formula	symmetry	functional	r2SCAN gap with the coupling [eV]
SnGaF₅	C2/c, no. 15	r²SCAN + SOC	4.21